crystal, symmetry, method, max. atomic moment [Bohr magnetons], spontaneous magnetization [T], energy of the lowest non-ferromagnetic order relative to the ferromagnetic state [meV per magnetic atom]
ReVCl6, R-3, r²SCAN+U, 2.41, 0.00, -41.4